Computed values

## Ba2Cu3ScO6 (barium copper scandium oxide) in P4/mmm
r²SCAN+U results
energy above hull: 64 meV/atom
density: 5.90 g/cm³